{"compound": "Ba2In3Al5", "space_group": "P-4m2", "method": "r²SCAN", "permittivity at 633 nm (ε1)": 0.13, "permittivity at 633 nm (ε2)": 32}
{"compound": "EuMn2O8", "space_group": "P-3m1", "method": "r2SCAN+rVV10", "net magnetic moment [μB/atom]": 0.64}